Computed values

magnesium mercury telluride (MgHg3Te4) in P-43m, #215, Hg_Te | the study of a defect in DD-RSH-CAM (with r2SCAN+rVV10's lattice and size correction) | DD-RSH-CAM donor transition level below the conduction band minimum: 0.14 eV | DD-RSH-CAM depth of the defect's deepest level from the nearer band edge: 0.14 eV